Calculated properties

crystal  symmetry  functional  remark  result
Li4OCl2  I4/mmm, tetragonal  DFT (LDA)  -  unit-cell volume (Z = 2) 172.4 Å³; volume per atom 12.31 Å³
Sc5Co  C2/m, monoclinic  PET-OMat-S (machine-learned potential)  -  unit-cell volume (Z = 2) 259.3 Å³; volume per atom 21.61 Å³
In3Ga5Sb8  I-4m2, tetragonal  PET-OMat-S (machine-learned potential)  -  unit-cell volume 1038 Å³; number of formula units Z 2
IrNiSi4  R-3m, rhombohedral  DFT-PBE  -  unit-cell volume (hexagonal axes, Z = 3) 262.3 Å³
BSe  Fmm2, orthorhombic  rev-vdW-DF2  -  unit-cell volume (Z = 8) 264.2 Å³
ilmenite NaNbO3  -  DFT-PBE  -  unit-cell volume (hexagonal axes, Z = 6) 399.5 Å³
AgAl3  P6_3/mmc, hexagonal  DFT-r2SCAN  -  unit-cell volume (Z = 2) 143.2 Å³
Pd5Ge2Si3  C2/m, monoclinic  DFT-r2SCAN  -  unit-cell volume 316.2 Å³; number of formula units Z 2; volume per atom 15.81 Å³
Mg2PdAl  P6_3/mmc, hexagonal  DFT-PBEsol  -  unit-cell volume 142.5 Å³; number of formula units Z 2
ordered Hf0.25Zr0.75O2  P-4m2, tetragonal  WC  -  unit-cell volume (12 atoms) 132.0 Å³
CaZr4O9  C2/m, monoclinic  DFT-r2SCAN  -  unit-cell volume (56 atoms) 695.5 Å³; volume per atom 12.42 Å³
NaCl-type MgSe  -  PBE+D4  -  unit-cell volume 165.2 Å³; number of atoms in the cell 8
GeTi3O8  P2/m, monoclinic  PBEsol+U  -  unit-cell volume 125.7 Å³; number of formula units Z 1
Sc2InN3  C2/m, monoclinic  DFT (LDA)  -  unit-cell volume 270.7 Å³; number of atoms in the cell 24; volume per atom 11.28 Å³
PtTe  R3m, rhombohedral  TM  -  unit-cell volume (hexagonal axes, Z = 9) 395.4 Å³
monoclinic ZrO2  P21/c  DFT-PBEsol  -  unit-cell volume (Z = 4) 139.6 Å³
CoAg3Sn4  P-3m1, trigonal  DFT-r2SCAN  -  unit-cell volume 169.8 Å³; number of formula units Z 1
PtPdNi2Si2  P4mm  DFT-HSE06  -  unit-cell volume (Z = 1) 74.86 Å³
CaRuCoSi2  I-4m2, tetragonal  LAK  -  unit-cell volume (Z = 2) 161.8 Å³
BaPt2Zn4  I4/mmm, tetragonal  DFT-HSE06  -  unit-cell volume (14 atoms) 248.9 Å³; volume per atom 17.78 Å³
In8N7Sb  Cm, monoclinic  DFT-PBE  doubtful: the k-mesh, or the interpolation on it, may be too coarse  unit-cell volume 574.7 Å³; number of formula units Z 2
PbSi5Ge6  Cm, monoclinic  PET-MAD-S 1.6 (machine-learned potential)  -  unit-cell volume (Z = 2) 548.9 Å³
LaNbSi2  Pmn2_1, orthorhombic  PET-MAD-S 1.6 (machine-learned potential)  -  unit-cell volume 156.4 Å³; number of atoms in the cell 8
LiCuO  I4/mmm, tetragonal  r²SCAN+D3(BJ)  -  unit-cell volume (Z = 8) 263.2 Å³
Li4CdP2  R-3m, rhombohedral  DFT-PBE  -  unit-cell volume (hexagonal axes) 402.9 Å³; number of formula units Z 3
Ca2Ta2O7  Imma, orthorhombic  DFT-HSE06  -  unit-cell volume (44 atoms) 570.2 Å³
NaNi2In2  P-1, triclinic  PET-OMat-S (machine-learned potential)  -  unit-cell volume (Z = 1) 101.7 Å³
CaLa2ZrO6  R-3, rhombohedral  optB88-vdW  -  unit-cell volume (hexagonal axes) 447.3 Å³; number of formula units Z 3
Al4As3Sb  Amm2, orthorhombic  DFT (LDA)  -  unit-cell volume 381.1 Å³; number of formula units Z 2
Au4Ag2In3  C2/m, monoclinic  PET-OMAD-S (machine-learned potential)  -  unit-cell volume 341.1 Å³; number of formula units Z 2
Sc4Au6CuPd  I4mm, tetragonal  vdW-DF3-opt2  -  unit-cell volume (24 atoms) 422.2 Å³
spinel FeCr2S4  Fd-3m, cubic  revPBE  -  unit-cell volume (Z = 8) 999.6 Å³; volume per atom 17.85 Å³